DFT results

CrAuS2 (space group R-3m) | r²SCAN | K/μ: 2.70 | v_l: 4.40 km s⁻¹ | shear sound velocity: 2.19 km s⁻¹ | average sound speed v_avg: 2.46 km s⁻¹ | Debye characteristic temperature: 273 K | κ_L,min: 0.68 W/(m·K)